First-principles data

Compound & Symmetry & Case & experimental value & Functional & Remark & Result \\
\hline
LaSc2MgCu4 & R-3m & - & - & r2SCAN & - & elastic constant (C11) 124 GPa; elastic constant (C12) 51.9 GPa; elastic constant (C13) 39.0 GPa; elastic constant (C33) 74.6 GPa; elastic constant (C44) 25.1 GPa; elastic constant (C14) -0.5 GPa \\
glassy Ge0.13Si0.27Te0.6 & - & - & - & r2SCAN & a learned potential made the glass & static dielectric constant 12.390 \\
Y2MgZn & P4/mmm & - & - & r2SCAN & - & shear modulus 31.6 GPa; Young's modulus 78.7 GPa; Poisson ratio 0.25; density 4.45 g/cm³; hydrostatic bulk modulus 52.0 GPa; universal anisotropy index 1.6 \\
Ho2Sn2O7 & Fd-3m & - & - & HSE06 & 4f levels left out & theoretical least direct gap 4.53 eV; theoretical band gap with spin-orbit coupling 4.51 eV; theoretical least direct gap with spin-orbit coupling 4.51 eV \\
YbIrIn5 & P4/mmm & - & - & r2SCAN & - & plasma energy 4.3 eV; root mean square Fermi speed 0.65 ×10⁶ m/s; coupling weighted logarithmic mean phonon energy 9.3 meV; coupling weighted root mean square phonon energy 11 meV; lambda times mean square phonon energy 32 meV²; phonon energy below which half of lambda lies 10 meV \\
Sc4SnN3 & P63/mmc & - & - & r2SCAN & - & magnetic moment 0.00 μB/atom \\
iron (Fe) & R-3m & - & Fe (Im-3m): band gap = 0 eV (a metal, no gap) & PBEsol+DMFT & - & theoretical band gap 0.00 eV \\
ZnSb2O3Br2 & P-1 & - & - & r2SCAN+rVV10 & - & energy above hull 0.0 meV/atom; cohesive energy 3.66 eV/atom; density 5.07 g/cm³; formation energy with spin-orbit coupling -1.305 eV/atom \\
ErNi2Ge2 & I4/mmm & - & - & r2SCAN & - & shear modulus 53.2 GPa; Young's modulus 141 GPa; Poisson ratio 0.32; density 9.15 g/cm³; hydrostatic bulk modulus 134 GPa; universal anisotropy index 0.22 \\
La5Zn2Sn & I4/mcm & - & - & r2SCAN & - & states at the Fermi level per eV per atom of its element (La 5d) 0.78; states at the Fermi level per eV per atom of its element (La 4f) 0.097; states at the Fermi level per eV per atom of its element (Zn 3d) 0.009; states at the Fermi level per eV per atom of its element (Sn 5s) 0.024; states at the Fermi level per eV per atom of its element (Sn 5p) 0.41 \\
strontium metaphosphate (SrP2O6) & P21/c & p-type transport & - & r2SCAN with spin–orbit coupling & The holes are so heavy that they may hop rather than move in bands, which the calculation assumes & Seebeck coefficient at 600 K (doping 1e+18 per cm³) 804 μV/K; Seebeck coefficient at 600 K (doping 1e+19 per cm³) 605 μV/K; Seebeck coefficient at 600 K (doping 1e+20 per cm³) 407 μV/K; Seebeck coefficient at 600 K (doping 1e+21 per cm³) 208 μV/K \\
Y3Zn2Al3 & Cmcm & - & - & r2SCAN & - & magnetisation 0.055 T; spin polarisation at Fermi level 34 % \\
(110)-oriented CaNiCoF6 surface & P42nm & top layer 2 F, then F, from the bulk band edges & - & r2SCAN+U & - & surface ionization energy 7.35 eV \\
Y5PSe5 & C2/m & - & - & r2SCAN+rVV10 & - & plasma frequency 3.61 eV; rms Fermi velocity 6.73 ×10⁵ m/s; resistivity times mean free path 26.2 ×10⁻¹⁶ Ω m²; lowest plasma frequency 3.10 eV; highest plasma frequency 4.04 eV; resistivity times mean free path along best axis 22.1 ×10⁻¹⁶ Ω m² \\
ordered Cd0.2Zn0.8Se0.8Te0.2 & R3m & +0.8% biaxial strain parallel to (11-20) & - & r2SCAN & - & lowest optical phonon at the zone centre (negative if imaginary) 26.03 cm⁻¹ \\
ZrFe10Si2 & C2/m & neutral N interstitial, 26-atom cell & - & r2SCAN & - & largest shift of a host atom 0.372 Å \\